Calculated properties

1. SrAg2P2 (space group I4/mmm): SevenNet-0 (machine-learned potential) cell volume V 203.2 Å³, number of atoms in the cell 10
2. Ba3 S5 Sn1 (space group P4/ncc, #130): r²SCAN cell volume V (Z = 4) 1054 Å³